{"compound": "rhombohedral Ga2Al5As4Sb3", "space_group": "No. 160", "method": "LC-ωPBE", "cell volume (hexagonal axes, 42 atoms) [Å³]": 1026, "volume per atom [Å³]": 24.42}
{"compound": "monoclinic Ag2PtO4", "space_group": "No. 12", "method": "r2SCAN", "cell volume V [Å³]": 180.5, "number of atoms in the cell": 14, "volume per atom [Å³]": 12.89}
{"compound": "Ti4GaGe", "space_group": "P4/mmm", "method": "MACE-MPA-0 (machine-learned potential)", "cell volume V [Å³]": 96.87, "number of formula units Z": 1}
{"compound": "monoclinic AgCrP2Se6", "space_group": "No. 5", "method": "r²SCAN+rVV10", "unit cell volume (Z = 2) [Å³]": 465.8}
{"compound": "Cs2NaAsBr6", "space_group": "Fm-3m", "method": "LDA", "unit cell volume (Z = 4) [Å³]": 1247}
{"compound": "tetragonal ScZrZn", "space_group": "No. 129", "method": "HSE06", "unit-cell volume [Å³]": 125.1, "number of atoms in the cell": 6}
{"compound": "monoclinic Ga4TeSe3", "space_group": "No. 8", "method": "r²SCAN+rVV10", "volume of the unit cell [Å³]": 834.6, "number of formula units Z": 4}
{"compound": "monoclinic SnGe2SiO8", "space_group": "No. 5", "method": "PET-OMat-S (machine-learned potential)", "unit cell volume [Å³]": 393.0, "number of formula units Z": 2, "volume per atom [Å³]": 16.37}
{"compound": "3R-copper indium oxide", "method": "WC", "cell volume (hexagonal axes, 12 atoms) [Å³]": 166.7, "volume per atom [Å³]": 13.89}
{"compound": "HfNbSnO6", "space_group": "Imm2", "method": "MACE-MPA-0 (machine-learned potential)", "unit cell volume (Z = 2) [Å³]": 198.1, "volume per atom [Å³]": 11.01}
{"compound": "monoclinic Mn3FeP8", "space_group": "No. 10", "method": "PBE", "unit cell volume [Å³]": 158.2, "number of formula units Z": 1}
{"compound": "monoclinic CdMg3ZnS2Te3", "space_group": "No. 8", "method": "PET-OMAD-S+D3(BJ) (machine-learned potential)", "unit cell volume [Å³]": 536.9, "number of formula units Z": 2, "volume per atom [Å³]": 26.84}
{"compound": "cubic Cs2Rb2(N3)3Br", "space_group": "No. 201", "method": "r2SCAN", "conventional cell volume (Z = 2) [Å³]": 639.5}
{"compound": "BaFe2Se3", "space_group": "Pnma", "method": "PBE+U", "conventional cell volume [Å³]": 658.3, "number of formula units Z": 4}
{"compound": "tetragonal Ba2LaUO6", "space_group": "No. 87", "method": "r²SCAN+U", "conventional cell volume [Å³]": 352.8, "number of atoms in the cell": 20}
{"compound": "orthorhombic Cs2Bi2ZnS5", "space_group": "No. 62", "method": "r²SCAN+rVV10", "volume of the unit cell [Å³]": 1174, "number of formula units Z": 4}